Calculated properties

Calculations on CdHfN2 (P3m1) with DD-RSH-CAM with spin-orbit coupling yield a theoretical lowest direct band-to-band transition energy minus band gap in DD-RSH-CAM of 0.00 eV.
With DD-RSH-CAM, we obtain for magnesium cyanamide (No. 122) a theoretical lowest direct band-to-band transition energy minus band gap in DD-RSH-CAM of 0.00 eV.